Calculated properties

We ran DFT-PBEsol on N substituting for O (site 2 of 3) in θ-Al2O3 (space group C2/m) (1 in 18) and found that its substitution energy E$_{sub}$ is 5.12 eV. When Au$_{Zn}$ in Mg$_{2}$ZnS$_{3}$ (space group Immm, no. 71) (1 in every 5 substituted) is calculated with revPBE+D3 (remark: doubtful: it includes the strain energy of another functional's geometry), the substitution energy E$_{sub}$ is 1.96 eV. When Zn$_{In}$ (site 1 of 2) in In$_{2}$GaAl$_{3}$N$_{6}$ (space group Cm, no. 8) (1 in every 6 substituted) is calculated with DFT (LDA) (remark: doubtful: it includes the strain energy of another functional's geometry), the substitution energy E$_{sub}$ is 1.09 eV. We ran PBE+D3(BJ) on B substituting for C (site 1 of 2) in 4H-SiC (space group P63mc) (1 in 16) (remark: doubtful: it includes the strain energy of another functional's geometry) and found that its substitution energy E$_{sub}$ is 2.17 eV. We ran PBE+D3(BJ) on Bi substituting for Se in InGaSeTe (space group R3m) (under +1% of biaxial strain in the (0001) plane (on the ordered crystal's own axes), 1 in 7) and found that its substitution energy E$_{sub}$ is 1.04 eV. We ran DFT-PBEsol on Na$_{K}$ in rock-salt KCl (1 in every 16 substituted) and found that its substitution energy E$_{sub}$ is 0.47 eV. When Cd substituting for In (site 2 of 2) in In2Ga3As5 (space group Cm) (1 in 6) is calculated with MACE-MPA-0 (machine-learned potential), the substitution energy E$_{sub}$ is 0.30 eV. When As$_{P}$ (next to 3 Al and 1 P) in ordered Ga$_{0.5}$Al$_{0.5}$P (space group R3m, no. 160) (1 in every 14 substituted) is calculated with DFT-PBEsol (remark: doubtful: it includes the strain energy of another functional's geometry), the substitution energy E$_{sub}$ is 0.36 eV.